Calculated properties

According to r2SCAN, KYHf3CN4 in R-3m has a unit cell volume (hexagonal axes) of 826.8 Å³ and a number of formula units Z of 6.
According to r2SCAN, BeErRbO3 in P6_3/mmc has a cell volume of 168.6 Å³ and a number of atoms in the cell of 12.
According to HISS, Rh2KP2 in I4/mmm has a cell volume V of 198.6 Å³ and a number of formula units Z of 2.
According to LDA, ReMoSe4 in P-6m2 has a volume of the unit cell of 116.5 Å³, a number of atoms in the cell of 6 and a volume per atom of 19.42 Å³.
According to SevenNet-l3i5 (machine-learned potential), FeMg3O4 in Pm-3m has a volume of the unit cell of 78.66 Å³ and a number of atoms in the cell of 8.
At the PBE level, Tm2Co2Hg in P4/mbm shows a volume of the unit cell of 190.6 Å³ and a number of atoms in the cell of 10.
According to r2SCAN, Gd2GeO5 in P2_1/c has a unit cell volume of 437.1 Å³ and a number of formula units Z of 4.
At the HSE12s level, LaCu2Al3 in P6/mmm shows a volume of the unit cell of 107.5 Å³, a number of formula units Z of 1 and a volume per atom of 17.91 Å³.
At the r2SCAN+U level, cubic MnKCl3 shows a unit cell volume of 126.9 Å³ and a number of formula units Z of 1.
According to PBEsol, PbFeGe in Pbcm has a volume of the conventional unit cell (12 atoms) of 209.4 Å³.
According to r2SCAN, Au3CaSb in P2_1/c has a unit cell volume (Z = 4) of 440.2 Å³ and a volume per atom of 22.01 Å³.
According to HSE06, Cu3Pt in I4/mmm has a unit cell volume of 102.8 Å³, a number of atoms in the cell of 8 and a volume per atom of 12.85 Å³.
At the TM level, rock-salt LaO in Fm-3m shows a unit cell volume of 135.2 Å³, a number of atoms in the cell of 8 and a volume per atom of 16.90 Å³.
At the TM level, AlCo2Mo in Fm-3m shows a unit cell volume (16 atoms) of 199.5 Å³.
According to r2SCAN, AlIrNiMg2 in I4mm has a conventional cell volume of 149.8 Å³ and a number of formula units Z of 2.
At the HSE06 level, Na2SiAsP in Ima2 shows a volume of the conventional unit cell (Z = 4) of 459.8 Å³.
According to PBE, Cr3FeC4 in Pmmm has a unit cell volume of 68.01 Å³, a number of atoms in the cell of 8 and a volume per atom of 8.501 Å³.
At the PET-OMat-S (machine-learned potential) level, CoRh2 in C2/m shows a cell volume V of 157.9 Å³, a number of atoms in the cell of 12 and a volume per atom of 13.16 Å³.
According to PET-OMat-S+D3(BJ) (machine-learned potential), Ag3LiNa2C6 in R32 has a volume of the conventional unit cell (hexagonal axes) of 693.1 Å³, a number of atoms in the cell of 36 and a volume per atom of 19.25 Å³.
According to SevenNet-0 (machine-learned potential), MgZnSi2P4O16 in C2/m has a unit cell volume (48 atoms) of 506.2 Å³.
At the MACE-MPA-0 (machine-learned potential) level, HfZrCN in Pmn21 shows a unit-cell volume of 98.70 Å³ and a number of formula units Z of 2.
At the PBEsol level, bcc In shows a cell volume V of 52.27 Å³ and a number of atoms in the cell of 2.
According to PBE, Ga2PN in P3m1 has a volume of the unit cell (Z = 1) of 64.51 Å³.
At the PBE level, fcc Ti shows a cell volume (4 atoms) of 69.18 Å³.